Within MACE-MPA-0 (machine-learned potential), ZrMnNi6 (P4/mmm) is found to have a wavenumber of the lowest-lying optical phonon at the Brillouin zone centre (negative if imaginary) of 126.3 cm⁻¹.
Within r²SCAN, tetragonal ZrCuGa₂ (P4/mmm, No. 123) (at p = 1.5 GPa) is found to have a wavenumber of the lowest-lying optical phonon at the Brillouin zone centre (negative if imaginary) of 92.63 cm⁻¹.
Within r²SCAN, rhombohedral Sr₂CuO₂F (R3̄m, No. 166) is found to have a wavenumber of the lowest-lying optical phonon at the Brillouin zone centre (negative if imaginary) of 63.31 cm⁻¹.
Within r²SCAN, InB3As4 (Cm) is found to have a wavenumber of the lowest-lying optical phonon at the Brillouin zone centre (negative if imaginary) of 49.40 cm⁻¹.
Pb2STe (I-42d) was studied in PET-OMAD-S (machine-learned potential), where its wavenumber of the lowest-lying optical phonon at the Brillouin zone centre (negative if imaginary) equals -32.27 cm⁻¹.
hexagonal RbYS₂ (P6₃/mmc, No. 194) was studied in r²SCAN, where its wavenumber of the lowest-lying optical phonon at the Brillouin zone centre (negative if imaginary) equals 47.26 cm⁻¹, its direction-averaged optical dielectric constant equals 4.413, its long-wavelength index of refraction (isotropic average) equals 2.101 and its Δn (n_e − n_o) equals -0.197.
monoclinic Cu₂ZnSiS₂Te₂ (C2, No. 5) (under biaxial strain of +1.5% in the (001) plane, other dimensions fixed) was studied in PET-MAD-S 1.6 (machine-learned potential), where its wavenumber of the lowest-lying optical phonon at the Brillouin zone centre (negative if imaginary) equals 72.33 cm⁻¹.
Within GGA-PBEsol, trigonal BaZnOTe (P3m1, No. 156) is found to have a wavenumber of the lowest-lying optical phonon at the Brillouin zone centre (negative if imaginary) of 67.07 cm⁻¹, a direction-averaged optical dielectric constant of 6.477, a Tr(κ_L)/3 at 300 K of 3.058 W/m-K, a lattice thermal conductivity κ_⊥ (normal to c) at 300 K of 3.543 W/m-K, a c-axis lattice thermal conductivity at 300 K of 2.089 W/m-K and a direction-averaged lattice contribution to the thermal conductivity at 300 K with every element isotopically pure of 3.083 W/m-K.
Within SOGGA, trigonal V₄Mo₃Ru₂ (P3̄m1, No. 164) is found to have a wavenumber of the lowest-lying optical phonon at the Brillouin zone centre (negative if imaginary) of 147.0 cm⁻¹.
Within r²SCAN, tetragonal AgZn₂AlTe₄ (I4̄2m, No. 121) (at p = 1.5 GPa) is found to have a wavenumber of the lowest-lying optical phonon at the Brillouin zone centre (negative if imaginary) of 41.23 cm⁻¹.
Within r²SCAN, BaSrZn4In2Ga2 (Amm2) is found to have a wavenumber of the lowest-lying optical phonon at the Brillouin zone centre (negative if imaginary) of 17.01 cm⁻¹.
Within r²SCAN, CsRbZnSe (F-43m) (on the lattice of CsRbZnTe) is found to have a wavenumber of the lowest-lying optical phonon at the Brillouin zone centre (negative if imaginary) of 29.37 cm⁻¹, a direction-averaged optical dielectric constant of 5.363, a long-wavelength index of refraction (isotropic average) of 2.316 and a Δn (n_e − n_o) of 0.000.